amorphous Al67La33 oxide / r2SCAN+rVV10 (remark: a learned potential made the glass) / harmonic heat capacity (100 K) 0.197 J/(g K) / harmonic heat capacity (150 K) 0.300 J/(g K) / harmonic heat capacity (200 K) 0.384 J/(g K) / harmonic heat capacity (250 K) 0.451 J/(g K) / harmonic heat capacity (300 K) 0.503 J/(g K) / harmonic heat capacity (400 K) 0.572 J/(g K)
trigonal Ca2SnSe3 [P-3m1], T/K = 300 / r2SCAN+rVV10 / lattice thermal conductivity 1.9 W/(m K) / isotopically pure lattice thermal conductivity 1.9 W/(m K) / lattice thermal conductivity in 100 nm grains 1.5 W/(m K) / lattice thermal diffusivity 1.2 mm²/s / isochoric heat capacity 1.51 MJ/(m³ K) / heat capacity weighted anharmonic linewidth percent of frequency 4.0
Al4Ge [I4/m] / HSE06 / formation energy 0.1 eV/atom
rhombohedral LaAgTeS [R-3m], conduction electrons / r2SCAN + spin-orbit coupling / highest power factor over relaxation time (300 K) 12 ×10¹⁰ W/(m K² s) / highest power factor over relaxation time (600 K) 24 ×10¹⁰ W/(m K² s) / highest power factor over relaxation time (900 K) 31 ×10¹⁰ W/(m K² s)
Mg2TiO4 [P4122], Li on Mg's site, site 4c at 0.25 0.25 0.38 / DD-RSH-CAM (remark: further charges may be stable) / transition level above valence band (+1/-1) 2.10 eV / transition level below conduction band (+1/-1) 5.01 eV
monoclinic Nb2VO6 [C2/m] / r²SCAN (remark: doubtful) / hole mass (harmonic mean over directions) 5.368 m_e
monoclinic ordered AgTe0.5S0.5 [Pc] / HSE06 / theoretical widest gap near the Fermi level 1.062 eV / theoretical gap between filled and empty levels 1.062 eV
orthorhombic SrV3O9 [C2221] / r²SCAN / energy above hull 127 meV/atom / cohesive energy 5.68 eV/atom / density 2.89 g/cm³
rhombohedral KInAl2Cl8 [R-3] / r2SCAN+rVV10 / electron mass (in the ab plane) 0.73 m_e / electron mass (along c) 1.0 m_e
orthorhombic GdPtGe [Pnma] / r²SCAN / states at the Fermi level 0.44 per eV per atom
wurtzite-derived Mg2SbN3 / r²SCAN (remark: signs depend on the cell's orientation) / second-harmonic coefficient (d31) -4.35 pm/V / second-harmonic coefficient (d33) 1.17 pm/V / second-harmonic coefficient (d32) -0.75 pm/V
a-Al0.56Zr0.39Hf0.05O1.72 / r2SCAN+rVV10 (remark: a learned potential made the glass) / mean Born charge (Al) 2.91 e / mean Born charge (Hf) 4.91 e / mean Born charge (O) -2.19 e / mean Born charge (Zr) 4.80 e
Ir2HfAl [P4/mmm] / r²SCAN / nearest neighbours (Ir–Al) 2.74 Å / nearest neighbours (Ir–Hf) 2.74 Å
ZrCu3 [Fm-3m] / r²SCAN / reflectance (450 nm) 49 % / reflectance (550 nm) 34 % / reflectance (633 nm) 49 % / reflectance (650 nm) 50 %
tetragonal BaAu2SiTe4 [I-42m] / r2SCAN+rVV10 / states at Fermi level with spin-orbit coupling 0.06 per eV per atom
orthorhombic CdSnP14 [Pnma] / r²SCAN / elastic constant (C11) 26.9 GPa / elastic constant (C12) 7.6 GPa / elastic constant (C13) 8.0 GPa / elastic constant (C22) 172 GPa / elastic constant (C23) 16.6 GPa / elastic constant (C33) 34.5 GPa
tetragonal ordered MgSn0.5Ge0.5P2 [I-4] / r2SCAN + spin-orbit coupling / undoped Seebeck coefficient with scattering by density of states (900 K) -1 μV/K
Li4Y3US8 [R-3m] / r²SCAN / spin polarisation of current 99 %
triclinic C20H24CuN2O4 [P-1] / r2SCAN+rVV10 / nearest neighbours (H–C) 1.08 Å / nearest neighbours (C–O) 1.23 Å / nearest neighbours (N–C) 1.33 Å / nearest neighbours (C–C) 1.38 Å / nearest neighbours (N–Cu) 1.94 Å
monoclinic ordered Hg0.25Zn0.75Te [Cm] / PBEsol+D3(BJ) / theoretical smallest direct gap 0.634 eV
orthorhombic Co5NiGa6 [Cmmm] / r²SCAN / electrons per atom (filled shells, Ga 4p) 2.4 / band centre from the Fermi level (filled shells, Ga 4p) -4.74 eV
21R-SiC [R3m], Bi_{Si} defect (site 2 of 7), 14.3% Bi doping / r2SCAN+D4 / net spin moment of the cell 1 μB / largest spin moment on one atom 0.481 μB
CsNaZrSe3 [Cmcm] / r2SCAN+rVV10 shifted to the HSE06 gap / refractive index at 589 nm (along a) 2.38 / refractive index at 589 nm (along b) 2.38 / refractive index at 589 nm (along c) 2.71
cubic Y4Si3 [I-43d] / r²SCAN / magnetic moment 0.0 μB/atom
(110) tetragonal BeZnTe2 surface [I-42d], t_film = 10.3 Å / HSE06 / theoretical smallest direct gap 2.898 eV
tetragonal Y2PtCu [P4/mmm] / PBEsol (remark: without LO-TO splitting) / highest zone-center phonon 179 cm-1
monoclinic PdAuSe4 [P2/m] / r²SCAN / states at the Fermi level per eV per atom of its element (Pd 4d) 0.64 / states at the Fermi level per eV per atom of its element (Au 5d) 0.12 / states at the Fermi level per eV per atom of its element (Se 4p) 0.41
hexagonal Mg4Ir2GaSi [P-6m2] / r²SCAN / shear modulus 57.1 GPa / Young's modulus 146 GPa / Poisson ratio 0.28 / density 7.06 g/cm³ / hydrostatic bulk modulus 102 GPa / universal anisotropy index 0.31
monoclinic Eu(OH)Br [C2/m] / r²SCAN / field gradient Vzz (Br) 2.53 ×10²¹ V/m² / field gradient's asymmetry (Br) 0.09 / quadrupole coupling size (Br) 18.9 MHz / highest NQR line (Br) 9.44 MHz
triclinic C24H24CuN6O8S2 [P-1] / r2SCAN+rVV10 / magnetic moment 0.0 μB/atom
trigonal kalsilite (KAlSiO4) / r²SCAN / electron effective mass 0.51 m_e
tetragonal BaIr2Zn2B [P4/mmm] / r²SCAN / elastic constant (C11) 314 GPa / elastic constant (C12) 82.0 GPa / elastic constant (C13) 36.0 GPa / elastic constant (C33) 122 GPa / elastic constant (C44) 60.8 GPa / elastic constant (C66) 83.0 GPa